Computed values

Fe14O15 in P-1, at 600 K | r²SCAN+U | 50% quantile of the κ$_{L}$-weighted phonon frequency distribution 67 1/cm | 90% quantile of the κ$_{L}$-weighted phonon frequency distribution 181 1/cm
ordered Mg$_{0.8}$Hg$_{0.2}$S in R3m, 300 K | r2SCAN meta-GGA | 50% quantile of the κ$_{L}$-weighted phonon frequency distribution 109 1/cm | 90% quantile of the κ$_{L}$-weighted phonon frequency distribution 170 1/cm
BaAl$_{2}$S$_{4}$ (barium thioaluminate) in Cccm, 600 K | r²SCAN+rVV10 | 50% quantile of the κ$_{L}$-weighted phonon frequency distribution 80 1/cm | 90% quantile of the κ$_{L}$-weighted phonon frequency distribution 266 1/cm
ordered LiBa$_{0.5}$Ca$_{0.5}$P in P$\bar{3}$m1, 300 K | r2SCAN meta-GGA | 50% quantile of the κ$_{L}$-weighted phonon frequency distribution 41 1/cm | 90% quantile of the κ$_{L}$-weighted phonon frequency distribution 204 1/cm
delafossite AgRhO2 in R-3m, at 600 K | r2SCAN meta-GGA | 50% quantile of the κ$_{L}$-weighted phonon frequency distribution 142 1/cm | 90% quantile of the κ$_{L}$-weighted phonon frequency distribution 253 1/cm
BiSc(BO$_{3}$)$_{2}$ in R$\bar{3}$, 300 K | r2SCAN meta-GGA | 50% quantile of the κ$_{L}$-weighted phonon frequency distribution 62 1/cm | 90% quantile of the κ$_{L}$-weighted phonon frequency distribution 254 1/cm
Nd$_{3}$FeO$_{6}$ in Cmc2$_{1}$, 600 K | r²SCAN+U | 50% quantile of the κ$_{L}$-weighted phonon frequency distribution 50 1/cm | 90% quantile of the κ$_{L}$-weighted phonon frequency distribution 148 1/cm
β-lithium beryllium silicate, 600 K | r2SCAN meta-GGA | 50% quantile of the κ$_{L}$-weighted phonon frequency distribution 119 1/cm | 90% quantile of the κ$_{L}$-weighted phonon frequency distribution 256 1/cm
Mg$_{3}$Ga$_{2}$Se$_{6}$ in R3, 600 K | r²SCAN+rVV10 | 50% quantile of the κ$_{L}$-weighted phonon frequency distribution 31 1/cm | 90% quantile of the κ$_{L}$-weighted phonon frequency distribution 88 1/cm
Pd(SeO$_{3}$)$_{2}$ in P2$_{1}$/c, 300 K | r2SCAN meta-GGA | 50% quantile of the κ$_{L}$-weighted phonon frequency distribution 50 1/cm | 90% quantile of the κ$_{L}$-weighted phonon frequency distribution 132 1/cm
CoPtF$_{6}$ in P$\bar{3}$1c, 600 K | r²SCAN+U | 50% quantile of the κ$_{L}$-weighted phonon frequency distribution 54 1/cm | 90% quantile of the κ$_{L}$-weighted phonon frequency distribution 160 1/cm
La$_{2}$O$_{2}$Se (lanthanum oxyselenide) in P$\bar{3}$m1, 600 K | r2SCAN meta-GGA | 50% quantile of the κ$_{L}$-weighted phonon frequency distribution 69 1/cm | 90% quantile of the κ$_{L}$-weighted phonon frequency distribution 120 1/cm
K$_{2}$Zn$_{4}$Mn$_{2}$Si$_{4}$O$_{15}$ in Imm2, 300 K | r²SCAN+U | 50% quantile of the κ$_{L}$-weighted phonon frequency distribution 57 1/cm | 90% quantile of the κ$_{L}$-weighted phonon frequency distribution 155 1/cm
LiZnPSe$_{4}$ in I$\bar{4}$, 300 K | r²SCAN+rVV10 | 50% quantile of the κ$_{L}$-weighted phonon frequency distribution 32 1/cm | 90% quantile of the κ$_{L}$-weighted phonon frequency distribution 72 1/cm
Gd$_{2}$MoO$_{6}$ in I4$_{1}$/acd, 300 K | r2SCAN meta-GGA | 50% quantile of the κ$_{L}$-weighted phonon frequency distribution 97 1/cm | 90% quantile of the κ$_{L}$-weighted phonon frequency distribution 458 1/cm
CuGaCr$_{4}$Se$_{8}$ in F$\bar{4}$3m, 300 K | r2SCAN meta-GGA | 50% quantile of the κ$_{L}$-weighted phonon frequency distribution 48 1/cm | 90% quantile of the κ$_{L}$-weighted phonon frequency distribution 108 1/cm
HgCrO$_{4}$ (mercuric chromate) in Cmcm, 300 K | r2SCAN meta-GGA | 50% quantile of the κ$_{L}$-weighted phonon frequency distribution 44 1/cm | 90% quantile of the κ$_{L}$-weighted phonon frequency distribution 331 1/cm
CaGe(PO$_{4}$)$_{2}$ in C2/c, 600 K | r2SCAN meta-GGA | 50% quantile of the κ$_{L}$-weighted phonon frequency distribution 84 1/cm | 90% quantile of the κ$_{L}$-weighted phonon frequency distribution 391 1/cm
β-lutetium pyrosilicate, 600 K | r2SCAN meta-GGA | 50% quantile of the κ$_{L}$-weighted phonon frequency distribution 59 1/cm | 90% quantile of the κ$_{L}$-weighted phonon frequency distribution 330 1/cm
Cu2InGaO4 in P-3m1, at 300 K | r2SCAN meta-GGA | 50% quantile of the κ$_{L}$-weighted phonon frequency distribution 62 1/cm | 90% quantile of the κ$_{L}$-weighted phonon frequency distribution 178 1/cm
A15 Mo$_{3}$Sn, 300 K | r2SCAN meta-GGA | 50% quantile of the κ$_{L}$-weighted phonon frequency distribution 100 1/cm | 90% quantile of the κ$_{L}$-weighted phonon frequency distribution 191 1/cm
Ti$_{3}$GeO$_{8}$ in C222, 600 K | r2SCAN meta-GGA | 50% quantile of the κ$_{L}$-weighted phonon frequency distribution 89 1/cm | 90% quantile of the κ$_{L}$-weighted phonon frequency distribution 262 1/cm
Hf$_{2}$MoO$_{6}$ in P$\bar{1}$, 600 K | r²SCAN+U | 50% quantile of the κ$_{L}$-weighted phonon frequency distribution 80 1/cm | 90% quantile of the κ$_{L}$-weighted phonon frequency distribution 244 1/cm
Na$_{2}$SO$_{3}$ (sodium sulphite) in P$\bar{3}$, 300 K | r2SCAN meta-GGA | 50% quantile of the κ$_{L}$-weighted phonon frequency distribution 58 1/cm | 90% quantile of the κ$_{L}$-weighted phonon frequency distribution 177 1/cm
Ca$_{3}$SnH$_{2}$ in Cmcm, 300 K | r2SCAN meta-GGA | 50% quantile of the κ$_{L}$-weighted phonon frequency distribution 48 1/cm | 90% quantile of the κ$_{L}$-weighted phonon frequency distribution 179 1/cm
NbOI$_{2}$ (niobium oxide diiodide) in C2, 300 K | r²SCAN+rVV10 | 50% quantile of the κ$_{L}$-weighted phonon frequency distribution 58 1/cm | 90% quantile of the κ$_{L}$-weighted phonon frequency distribution 236 1/cm
LuCuS$_{2}$ in P3m1, 600 K | r2SCAN meta-GGA | 50% quantile of the κ$_{L}$-weighted phonon frequency distribution 36 1/cm | 90% quantile of the κ$_{L}$-weighted phonon frequency distribution 73 1/cm
Cu2MgO4 in I41/a, at 600 K | r2SCAN meta-GGA | 50% quantile of the κ$_{L}$-weighted phonon frequency distribution 78 1/cm | 90% quantile of the κ$_{L}$-weighted phonon frequency distribution 335 1/cm
NaCl (table salt), 300 K | r2SCAN meta-GGA | 50% quantile of the κ$_{L}$-weighted phonon frequency distribution 91 1/cm | 90% quantile of the κ$_{L}$-weighted phonon frequency distribution 144 1/cm
LiMgAlH$_{6}$ in P321, 600 K | r2SCAN meta-GGA | 50% quantile of the κ$_{L}$-weighted phonon frequency distribution 92 1/cm | 90% quantile of the κ$_{L}$-weighted phonon frequency distribution 175 1/cm
LaGaOSe$_{2}$ in Pca2$_{1}$, 300 K | r2SCAN meta-GGA | 50% quantile of the κ$_{L}$-weighted phonon frequency distribution 48 1/cm | 90% quantile of the κ$_{L}$-weighted phonon frequency distribution 166 1/cm
Al$_{4}$SnS$_{7}$ in Pmn2$_{1}$, 300 K | r2SCAN meta-GGA | 50% quantile of the κ$_{L}$-weighted phonon frequency distribution 32 1/cm | 90% quantile of the κ$_{L}$-weighted phonon frequency distribution 146 1/cm